Crystal  Symmetry  Case  Method  Result
clinopyroxene SrCoGe2O6  -  at 600 K  r2SCAN+U  third-order anharmonic force in classically sampled thermal configurations as a percent of the harmonic force 22; percentage of the inverse lifetime of heat-carrying phonons due to four-phonon collisions 9; percentage contribution of tunneling to thermal conductivity 22
iridium(III) bromide (IrBr3)  C2/m, no. 12  at 600 K  r2SCAN+rVV10  third-order anharmonic force in classically sampled thermal configurations as a percent of the harmonic force 23; percentage of the inverse lifetime of heat-carrying phonons due to four-phonon collisions 14; percentage contribution of tunneling to thermal conductivity 3
CuIn5Se8  F-43m, no. 216  at 300 K  r2SCAN+rVV10  third-order anharmonic force in classically sampled thermal configurations as a percent of the harmonic force 21; percentage of the inverse lifetime of heat-carrying phonons due to four-phonon collisions 10; percentage contribution of tunneling to thermal conductivity 11
CaLaMgAl2Si3O12(OH)  P2_1/m, no. 11  at 300 K  r²SCAN  third-order anharmonic force in classically sampled thermal configurations as a percent of the harmonic force 14; percentage of the inverse lifetime of heat-carrying phonons due to four-phonon collisions 10; percentage contribution of tunneling to thermal conductivity 22
Sc3IrO6  R-3  at 300 K  r²SCAN  third-order anharmonic force in classically sampled thermal configurations as a percent of the harmonic force 15; percentage of the inverse lifetime of heat-carrying phonons due to four-phonon collisions 2; percentage contribution of tunneling to thermal conductivity 5
Ti2Ni2GeSb  I-42d, no. 122  at 600 K  r²SCAN  third-order anharmonic force in classically sampled thermal configurations as a percent of the harmonic force 22; percentage of the inverse lifetime of heat-carrying phonons due to four-phonon collisions 6; percentage contribution of tunneling to thermal conductivity 6
MgZn2F6  P-31m, no. 162  at 600 K  r²SCAN  third-order anharmonic force in classically sampled thermal configurations as a percent of the harmonic force 29; percentage of the inverse lifetime of heat-carrying phonons due to four-phonon collisions 13; percentage contribution of tunneling to thermal conductivity 21
Ga2Se5  I4/m, no. 87  at 600 K  r2SCAN+rVV10  third-order anharmonic force in classically sampled thermal configurations as a percent of the harmonic force 23; percentage of the inverse lifetime of heat-carrying phonons due to four-phonon collisions 17; percentage contribution of tunneling to thermal conductivity 9
AgPdInO4  Imma  at 600 K  r²SCAN  third-order anharmonic force in classically sampled thermal configurations as a percent of the harmonic force 23; percentage of the inverse lifetime of heat-carrying phonons due to four-phonon collisions 13; percentage contribution of tunneling to thermal conductivity 18
SrBiVO5  P-1, no. 2  at 600 K  r²SCAN  third-order anharmonic force in classically sampled thermal configurations as a percent of the harmonic force 21; percentage of the inverse lifetime of heat-carrying phonons due to four-phonon collisions 20; percentage contribution of tunneling to thermal conductivity 29
GaGeMoO6  P42nm  at 300 K  r2SCAN+U  third-order anharmonic force in classically sampled thermal configurations as a percent of the harmonic force 12; percentage of the inverse lifetime of heat-carrying phonons due to four-phonon collisions 3; percentage contribution of tunneling to thermal conductivity 4
MnPd2O6  P-31m  at 600 K  r2SCAN+rVV10  third-order anharmonic force in classically sampled thermal configurations as a percent of the harmonic force 18; percentage of the inverse lifetime of heat-carrying phonons due to four-phonon collisions 7; percentage contribution of tunneling to thermal conductivity 1
CaAl2As2  R-3m, no. 166  at 300 K  r²SCAN  third-order anharmonic force in classically sampled thermal configurations as a percent of the harmonic force 19; percentage of the inverse lifetime of heat-carrying phonons due to four-phonon collisions 8; percentage contribution of tunneling to thermal conductivity 1
Ag2MnInSe4  I-4, no. 82  at 300 K  r2SCAN+rVV10  third-order anharmonic force in classically sampled thermal configurations as a percent of the harmonic force 26; percentage of the inverse lifetime of heat-carrying phonons due to four-phonon collisions 35; percentage contribution of tunneling to thermal conductivity 11
Ag2FeSnSe4  Pmn2_1, no. 31  at 300 K  r2SCAN+rVV10  third-order anharmonic force in classically sampled thermal configurations as a percent of the harmonic force 25; percentage of the inverse lifetime of heat-carrying phonons due to four-phonon collisions 28; percentage contribution of tunneling to thermal conductivity 17
KIn(SeO3)2  Pnma  at 300 K  r²SCAN  third-order anharmonic force in classically sampled thermal configurations as a percent of the harmonic force 17; percentage of the inverse lifetime of heat-carrying phonons due to four-phonon collisions 20; percentage contribution of tunneling to thermal conductivity 23
Sr6TeSe2S3  C2/m, no. 12  at 300 K  r2SCAN+rVV10  third-order anharmonic force in classically sampled thermal configurations as a percent of the harmonic force 18; percentage of the inverse lifetime of heat-carrying phonons due to four-phonon collisions 7; percentage contribution of tunneling to thermal conductivity 3
SrCr4Se8  R-3m, no. 166  at 600 K  r2SCAN+rVV10  third-order anharmonic force in classically sampled thermal configurations as a percent of the harmonic force 29; percentage of the inverse lifetime of heat-carrying phonons due to four-phonon collisions 16; percentage contribution of tunneling to thermal conductivity 15
Bi2Ge3O9  P6_3/m, no. 176  at 300 K  r²SCAN  third-order anharmonic force in classically sampled thermal configurations as a percent of the harmonic force 15
germanium selenide (GeSe)  R-3m, no. 166  at 600 K  r2SCAN+rVV10  third-order anharmonic force in classically sampled thermal configurations as a percent of the harmonic force 27; percentage of the inverse lifetime of heat-carrying phonons due to four-phonon collisions 11; percentage contribution of tunneling to thermal conductivity 4
lithium chromium pyrophosphate (LiCrP2O7)  P2_1, no. 4  at 600 K  r2SCAN+U  third-order anharmonic force in classically sampled thermal configurations as a percent of the harmonic force 19; percentage of the inverse lifetime of heat-carrying phonons due to four-phonon collisions 24; percentage contribution of tunneling to thermal conductivity 23
SrMn(BO3)2  R-3, no. 148  at 300 K  r2SCAN+U  third-order anharmonic force in classically sampled thermal configurations as a percent of the harmonic force 14; percentage of the inverse lifetime of heat-carrying phonons due to four-phonon collisions 6; percentage contribution of tunneling to thermal conductivity 3
Ba3Al2N4  C2/c, no. 15  at 300 K  r²SCAN  third-order anharmonic force in classically sampled thermal configurations as a percent of the harmonic force 16; percentage of the inverse lifetime of heat-carrying phonons due to four-phonon collisions 15; percentage contribution of tunneling to thermal conductivity 19
BaLa2Ta2N6  I4/mmm, no. 139  at 600 K  r²SCAN  third-order anharmonic force in classically sampled thermal configurations as a percent of the harmonic force 19; percentage of the inverse lifetime of heat-carrying phonons due to four-phonon collisions 21; percentage contribution of tunneling to thermal conductivity 16
BaErAgSe3  Cmcm, no. 63  at 300 K  r2SCAN+rVV10  third-order anharmonic force in classically sampled thermal configurations as a percent of the harmonic force 21; percentage of the inverse lifetime of heat-carrying phonons due to four-phonon collisions 11; percentage contribution of tunneling to thermal conductivity 6
PbFeGe3O7(OH)2·H2O  P2_1/m, no. 11  at 300 K  r2SCAN+U  third-order anharmonic force in classically sampled thermal configurations as a percent of the harmonic force 16
Ta2Pt3S8  Pbam, no. 55  at 600 K  r²SCAN  third-order anharmonic force in classically sampled thermal configurations as a percent of the harmonic force 21; percentage of the inverse lifetime of heat-carrying phonons due to four-phonon collisions 11; percentage contribution of tunneling to thermal conductivity 2
Ca4SbAsO  I4mm  at 300 K  r²SCAN  third-order anharmonic force in classically sampled thermal configurations as a percent of the harmonic force 16; percentage of the inverse lifetime of heat-carrying phonons due to four-phonon collisions 10; percentage contribution of tunneling to thermal conductivity 4
ZnHfN2  P3m1  at 300 K  r²SCAN  third-order anharmonic force in classically sampled thermal configurations as a percent of the harmonic force 15; percentage of the inverse lifetime of heat-carrying phonons due to four-phonon collisions 9; percentage contribution of tunneling to thermal conductivity 2
CuZn2MnS4  I-42m, no. 121  at 300 K  r²SCAN  third-order anharmonic force in classically sampled thermal configurations as a percent of the harmonic force 24; percentage of the inverse lifetime of heat-carrying phonons due to four-phonon collisions 23; percentage contribution of tunneling to thermal conductivity 1
monoclinic Nb6C5  -  at 600 K  r²SCAN  third-order anharmonic force in classically sampled thermal configurations as a percent of the harmonic force 16; percentage of the inverse lifetime of heat-carrying phonons due to four-phonon collisions 22